formula  space group  case  method  onset of strong absorption (10 per μm) [eV]  reflectance at 589 nm [%]  refractive index at 589 nm  extinction coefficient at 589 nm  refractive index at 193 nm  extinction coefficient at 193 nm
triclinic GaCl3  P-1, no. 2  -  rev-vdW-DF2  4.493  9.401  1.884  0.000  2.524  0.674
BaNiTe2O8  R-3  -  PBEsol  1.371  15.78  2.215  0.429  2.115  0.683
trigonal ordered Cs0.5K0.5GeSb  P3m1, no. 156  -  r2SCAN  1.619  36.38  3.726  1.045  0.900  1.759
tetragonal MgC2  P4_2/mnm, no. 136  +1.6% biaxial strain in the (001) plane  LDA  4.486  15.82  2.321  0.000  1.721  2.005